Computed values

- monoclinic Hf6CN5 in C2/m, no. 12: r2SCAN cell volume V 281.5 Å³, number of atoms in the cell 24
- fluorite-type LuH2: HSEsol cell volume V 123.6 Å³, number of formula units Z 4
- orthorhombic Cu2Ac2O2SeS in Imma, no. 74: PBEsol cell volume V 579.1 Å³, number of formula units Z 4
- trigonal Ga3InSe3S in P3m1, no. 156: PBE+D3(BJ) cell volume V 198.7 Å³, number of formula units Z 1
- HfTiO4 in I41/amd: PBE0 cell volume V 290.4 Å³, number of atoms in the cell 24
- tetragonal CeSF in P4/nmm, no. 129: vdW-DF2 cell volume V (6 atoms) 118.7 Å³
- monoclinic SnVS4 in C2/m, no. 12: rVV10 cell volume V 507.6 Å³, number of atoms in the cell 24, volume per atom 21.15 Å³
- monoclinic Ti2WZrSi4 in Pm, no. 6: AM05 cell volume V (Z = 1) 119.5 Å³
- tetragonal Ta2CaSrO6 in I-42m, no. 121: MACE-MPA-0 (machine-learned potential) cell volume V 259.8 Å³, number of atoms in the cell 20, volume per atom 12.99 Å³
- FeWO4 in Pbcn: r²SCAN+U cell volume V (Z = 4) 272.9 Å³
- trigonal Tl3As5O9 in P31m, no. 157: PBE cell volume V (17 atoms) 378.8 Å³
- Na2B3C3 in P-62m: r2SCAN cell volume V (8 atoms) 83.76 Å³
- monoclinic BeBa2Li2Si5O14 in Cc, no. 9: r2SCAN cell volume V (96 atoms) 1164 Å³, volume per atom 12.13 Å³
- B2 ScAg in Pm-3m: rev-vdW-DF2 cell volume V (2 atoms) 39.76 Å³, volume per atom 19.88 Å³
- tetragonal Al15Au3Cu2La5 in I4mm, no. 107: r2SCAN cell volume V 1018 Å³, number of atoms in the cell 50
- rhombohedral In6Cd3SrO12Te in R3m, no. 160: TM cell volume V (hexagonal axes, 69 atoms) 1445 Å³, volume per atom 20.94 Å³
- orthorhombic Nb3CN2 in Pmmm, no. 47: MACE-MPA-0 (machine-learned potential) cell volume V 133.7 Å³, number of formula units Z 2
- monoclinic Hg2Y2Cs2Se3S3 in Cm, no. 8: MACE-MPA-0 (machine-learned potential) cell volume V 759.6 Å³, number of formula units Z 2, volume per atom 31.65 Å³
- cubic K3Bi in Fm-3m: revPBE+D3(BJ) cell volume V (16 atoms) 622.6 Å³
- TaAg in Cmmm: TPSS cell volume V (Z = 2) 69.60 Å³
- trigonal Al2GaPAs2 in P3m1, no. 156: r2SCAN cell volume V 132.7 Å³, number of atoms in the cell 6, volume per atom 22.11 Å³
- AsSO3F in P21/m: r2SCAN cell volume V 190.8 Å³, number of formula units Z 2
- monoclinic C7H9N in C2/c, no. 15: r²SCAN+D3(BJ) (remark: doubtful: two programs disagree under rVV10) cell volume V (68 atoms) 590.3 Å³, volume per atom 8.681 Å³
- trigonal AsBNP in P3m1, no. 156: r2SCAN cell volume V 57.75 Å³, number of atoms in the cell 4
- zincblende SnS: vdW-DF2 cell volume V (8 atoms) 302.7 Å³, volume per atom 37.84 Å³
- orthorhombic Ti2CSi in Pmmn, no. 59: MACE-MPA-0 (machine-learned potential) cell volume V (8 atoms) 103.9 Å³
- orthorhombic FeCuSeS in C222, no. 21: r2SCAN cell volume V 328.2 Å³, number of atoms in the cell 16, volume per atom 20.51 Å³
- rhombohedral Ag2LaMg in R-3m, no. 166: LDA cell volume V (hexagonal axes) 268.0 Å³, number of atoms in the cell 12, volume per atom 22.34 Å³
- rhombohedral Sr2TlSbO6 in R-3, no. 148: r2SCAN cell volume V (hexagonal axes) 421.2 Å³, number of formula units Z 3
- silver subfluoride (Ag2F) in P-3m1, no. 164: RPBE cell volume V (3 atoms) 49.92 Å³
- orthorhombic Ru2NiCuLa2Ge4 in C222, no. 21: r2SCAN cell volume V 366.5 Å³, number of atoms in the cell 20
- hexagonal Nb2SiC in P63/mmc, no. 194: PBEsol cell volume V 108.9 Å³, number of formula units Z 2